Hg2PI in Pnma, #62
functional: HSE06+D3
computed minimum direct energy gap: 2.22 eV
ρ_calc: 7.50 g cm⁻³
energy relative to competing phases: 26 meV/atom

Pu2RuPb in P4/mmm
functional: r2SCAN
average Bader volume per Pu atom: 21.9 Å³
average Bader volume per Ru atom: 21.5 Å³
average Bader volume per Pb atom: 30.9 Å³

GaTi4C2S in P-6m2, #187, neutral sulfur antisite on the carbon site (S_C), 32-atom cell, from the pure elements
functional: PET-OMat-S (machine-learned potential)
formation energy: 0.19 eV

PtMgP in Pmc21, #26
functional: r2SCAN
formation energy from the elements: -0.80 eV/atom

FeHf2C2 in I4/mmm, #139
functional: r2SCAN
remark: the magnetic order is undecided
max. atomic moment: 2.28 Bohr magnetons
saturation magnetic polarisation Js: 0.40 T
magnitude of the spin polarisation P at the Fermi energy: 16 %
energetic preference for ferromagnetism over the lowest-lying alternative ordering: 3 meV per magnetic atom

CaTlGeBr5 in C2/c, #15
functional: r2SCAN+rVV10
germanium electric field gradient (Vzz): -3.87 ×10²¹ V/m²
(Vxx − Vyy)/Vzz at the Ge site: 0.19
size of the Ge NMR quadrupolar coupling CQ: 18.4 MHz
highest nuclear quadrupole resonance frequency of germanium: 3.05 MHz

Sc2S2Se in Immm
functional: PBEsol
volume: 22.0 Å³/atom

TiAl(101) coating on LaAlO3(11−20)
functional: r2SCAN+rVV10
interfacial separation: 1.40 angstrom

Ga3PtBa4 in Pmm2, #25
functional: r2SCAN
TCR at room temperature: 0.34 % per K
ρ(77 K): 50 uOhm cm
8 nm wire resistivity at room temperature along the best of three axes: 140 uOhm cm
current-weighted average electron MFP ⟨ℓ⟩ at room temperature: 1.3 nm
Drude relaxation time at room temperature: 3.8 fs
electronic thermal conductivity LσT at room temperature (Wiedemann–Franz): 3.4 W/(m K)

PtTa2S7 in C2/m, #12
functional: r2SCAN+rVV10
average Bader charge of Pt: 0.24 e
average Bader charge of Ta: 2.13 e
average Bader charge of S: -0.64 e

RuCr3Mo2Mn2 in Pmmm, #47
functional: PBEsol+DMFT
maximum long-time d-shell magnetic moment in the paramagnetic phase: 2.816 Bohr magnetons
max. instantaneous d moment: 3.188 Bohr magnetons

InScN2 in Pna21, #33
functional: PBEsol, with the gap widened to HSE06's
electronic dielectric constant with a scissor shift to the HSE06 band gap: 5.8
ε_static (Eg widened to the HSE06 value): 12.0

Nb5W in Cmmm
functional: LDA
density of states N(E) averaged over approximately EF ± 0.2 eV: 1.267 states/eV per atom

Ga3Zn in P4/mmm, #123, +1% uniaxial strain along [110]
functional: r2SCAN
volume: 17.0 Å³/atom

ZnSr2Si2O7 in P-421m, #113
functional: r2SCAN
root-mean-square displacement of strontium along the c axis at 298 K: 0.084 angstrom
rms displacement of Sr perpendicular to c at 298 K: 0.089 angstrom
root-mean-square displacement of zinc along the c axis at 298 K: 0.091 angstrom
rms displacement of Zn perpendicular to c at 298 K: 0.076 angstrom
root-mean-square displacement of silicon along the c axis at 298 K: 0.068 angstrom
rms displacement of Si perpendicular to c at 298 K: 0.072 angstrom

amorphous Ge34Ga24Se42
functional: r2SCAN+rVV10
remark: a learned potential made the glass; this method failed its lab check; its conductivities tend to be low
Allen-Feldman thermal conductivity at room temperature: 0.258 W/(m K)
thermal diffusivity κ/(ρc) at room temperature: 0.165 mm²/s

P63/mmc Nd(0001) on R-3m RbYS2(10-14)
functional: r2SCAN+rVV10 with HSE06 band edges
remark: this method failed a lab check: a barrier's change between two metals on one substrate; 4f levels left out
Schottky barrier Φn: 0.28 eV
Schottky barrier Φp: 2.94 eV

Pd3NaSi2 in Imm2, #44, valence-band holes
functional: r2SCAN+SOC
remark: The undoped crystal's own electrons and holes change the coefficient by 10 μV/K or more up to 10²¹ per cm³ at 300 K, up to 10²¹ at 600 K and up to 10²¹ at 900 K, and the second set's often at heavier doping and lower temperature too. Those values, of which some even have their sign reversed, hang on the overlap, and on giving electrons and holes the same relaxation time. HSE06 gives these bands no gap
600 K Seebeck coefficient when doped to 1e+18 carriers per cubic centimeter: -14 μV K⁻¹
600 K Seebeck coefficient when doped to 1e+19 carriers per cubic centimeter: -14 μV K⁻¹
600 K Seebeck coefficient when doped to 1e+20 carriers per cubic centimeter: -14 μV K⁻¹
600 K Seebeck coefficient when doped to 1e+21 carriers per cubic centimeter: -15 μV K⁻¹

Pd3Ca2O8 in C2/m, #12
functional: r2SCAN
single-axis rms displacement u_rms (Ca, 0 K): 0.046 angstrom
single-axis rms displacement u_rms (Pd, 0 K): 0.030 angstrom
single-axis rms displacement u_rms (O, 0 K): 0.054 angstrom

InBi2O5 in Pnma, #62
functional: r2SCAN
computed bandgap: 0.00 eV

C14H10FNO2 in P-1
functional: r2SCAN+rVV10
hole effective mass along a direction 18° from [10−1]: 5.0 m₀
hole effective mass along a direction 8° from [111]: 14 m₀
hole effective mass along a direction 13° from [1−10]: 17 m₀

Rb3KAu2Bi2 in Pm
functional: r2SCAN+rVV10
number of 6s electrons per bismuth atom in filled states: 1.8
occupied Bi 6s band centre relative to the VBM: -10.11 eV
number of 6p electrons per bismuth atom in filled states: 4.3
occupied Bi 6p band centre relative to the VBM: -1.26 eV

SnAl2SrSi in I4mm, #107
functional: PET-OMAD-S (machine-learned potential)
remark: doubtful: it relaxed to a cell whose proportions differ from the given one's by over 8%
volume: 23.2 Å³/atom

CN in Pnnm, #58, -4.5% biaxial strain in the (010) plane
functional: optB88-vdW
min. optical phonon freq. at Γ (imag. as negative): 367.5 cm-1

IrRh4Sc5 in P4/mmm, #123
functional: r2SCAN
imaginary part of the dielectric constant due to interband transitions at 3 eV: 6.0
imaginary part of the dielectric constant due to interband transitions at 5 eV: 15

Os2ScSb in Fm-3m, #225
functional: r2SCAN
formation energy from the elements: -0.21 eV/atom

Nb2CaF12 in C2, #5, valence-band holes
functional: HSE06+SOC
remark: The holes are so heavy that they may hop rather than move in bands, which the calculation assumes
300 K Seebeck coefficient when doped to 1e+18 carriers per cubic centimeter: 834 μV K⁻¹
300 K Seebeck coefficient when doped to 1e+19 carriers per cubic centimeter: 636 μV K⁻¹
300 K Seebeck coefficient when doped to 1e+20 carriers per cubic centimeter: 438 μV K⁻¹
300 K Seebeck coefficient when doped to 1e+21 carriers per cubic centimeter: 244 μV K⁻¹

PtY4Te3 in Cmmm, #65
functional: r2SCAN+rVV10
elastic stiffness constant C44: 21.6 GPa
elastic stiffness constant C55: 57.6 GPa
elastic stiffness constant C66: 26.4 GPa

Zn3Ni2W in P4/mmm, #123
functional: r2SCAN+rVV10
density of states N(E) averaged over approximately EF ± 0.2 eV: 0.420 states/eV per atom

ZrSrGe2O7 in C2, #5
functional: HSE06
computed minimum direct energy gap: 5.81 eV
computed band gap including spin-orbit coupling: 5.81 eV

Sr4KSb3O12 in Im-3m, #229
functional: r2SCAN
formation energy from the elements: -2.23 eV/atom

cubic TbHg(100)/orthorhombic Rb2Se3(010) interface
functional: r2SCAN+rVV10 with HSE06 band edges
remark: this method failed a lab check: a barrier's change between two metals on one substrate; 4f levels left out
Schottky barrier Φn: 0.32 eV
Schottky barrier Φp: 1.22 eV